r²SCAN predicts that Pd7MnSb2As2 (space group I4/mmm) has a Sb NQCC (absolute value) of 91.0 MHz, a Sb NQR frequency ν_NQR (highest line) of 27.3 MHz, an EFG tensor eigenvalue Vzz for As of -9.27 ×10²¹ V/m², a quadrupole asymmetry parameter for arsenic of 0.00, an As NQCC (absolute value) of 69.7 MHz and an As NQR frequency ν_NQR (highest line) of 34.9 MHz.